## nickel iridium selenide (NiIr2Se5) (Cmcm)
hybrid DFT (HSE06) results
calculated VBM–CBM gap: 0.00 eV

## scandium aluminum molybdenum oxide (Sc2AlMoO6) (R3)
r²SCAN+U results
volume: 10.9 A^3/atom

## Sr6PN2F3 (C2/m)
r²SCAN shifted to the HSE06 gap results
refractive index for 589 nm light polarised parallel to the c-axis: 2.34
refractive index n_b at 589 nm: 2.41
refractive index n at 589 nm for polarisation normal to (100): 2.45

## AlAs(110) covered by MgGeAs2(110)
r²SCAN+rVV10 with HSE06 band edges results
remark: not checked against measurements
valence band offset E_v(MgGeAs2) − E_v(AlAs): 0.27 eV
conduction band offset E_c(MgGeAs2) − E_c(AlAs): -0.19 eV

## MgHg3S2Se2 (R3m)
MACE-MPA-0 (machine-learned potential) results
volume: 28.0 A^3/atom

## C6H16BrN (P21)
r²SCAN+rVV10 results
minimum hydrogen–nitrogen bond distance d_min: 1.04 Å
minimum carbon–hydrogen bond distance d_min: 1.09 Å
minimum hydrogen–bromine bond distance d_min: 2.26 Å

## Sr2Mg4Ag3Zn intermetallic (P-4m2)
DFT (r2SCAN) results
calculated VBM–CBM gap: 0.00 eV

## YAsTe (Pnma), mobile electrons
r²SCAN + spin-orbit coupling results
remark: The undoped crystal's own electrons and holes change the coefficient by 10 μV/K or more up to 10²⁰ per cm³ at 300 K, up to 10²⁰ at 600 K and up to 10²⁰ at 900 K, and the second set's often at heavier doping and lower temperature too. Those values hang on the overlap, and on giving electrons and holes the same relaxation time. r2SCAN can close a real gap. HSE06 gives these bands no gap
Seebeck coefficient (1e+18 cm⁻³ doping, 900 K): -39 uV/K
Seebeck coefficient (1e+19 cm⁻³ doping, 900 K): -39 uV/K
Seebeck coefficient (1e+20 cm⁻³ doping, 900 K): -42 uV/K
Seebeck coefficient (1e+21 cm⁻³ doping, 900 K): -57 uV/K